{"compound": "HfSSe on HfS2", "method": "r2SCAN+rVV10 with HSE06 band edges", "remark": "this method failed a lab check: barrier for holes", "VBO (HfS₂ − HfSSe) [eV]": -0.674}
{"compound": "PtSTe on WSe2", "method": "r2SCAN+rVV10 with HSE06 band edges", "remark": "this method failed a lab check: barrier for holes", "VBO (WSe₂ − PtSTe) [eV]": -0.250}
{"compound": "1L-Sb₂Te₃/1L-ZrNCl", "method": "r2SCAN+rVV10 with HSE06 band edges", "remark": "this method failed a lab check: barrier for holes", "VBO (ZrNCl − Sb₂Te₃) [eV]": -2.233}
{"compound": "1L-WSe₂/1L-PtSeS", "method": "r2SCAN+rVV10 with HSE06 band edges", "remark": "this method failed a lab check: barrier for holes", "VBO (PtSeS − WSe₂) [eV]": -1.363}
{"compound": "1L-CaFI/1L-arsenene", "method": "r2SCAN+rVV10 with HSE06 band edges", "remark": "this method failed a lab check: barrier for holes", "VBO (arsenene − CaFI) [eV]": 1.40}
{"compound": "1L-WS₂/1L-MoSTe", "method": "r2SCAN+rVV10 with HSE06 band edges", "remark": "this method failed a lab check: barrier for holes", "VBO (MoSTe − WS₂) [eV]": 1.04}
{"compound": "1L-InSe/1L-GaSe", "method": "r2SCAN+rVV10 with HSE06 band edges", "remark": "this method failed a lab check: barrier for holes", "VBO (GaSe − InSe) [eV]": 0.106}